| compound | space group | method | result |
|---|---|---|---|
| SrPdSb | P-6m2 | r2SCAN+rVV10 | mass density 6.53 g/cc; E_compound − E_competing phases -27 meV atom⁻¹; cohesive energy per atom 4.06 eV per atom; Fermi-level density of states 0.49 per eV per atom |
| Ti2Ga2Al3Ge | P4mm | r²SCAN | modulus of rigidity 88 GPa; Young's modulus (Y) 210 GPa |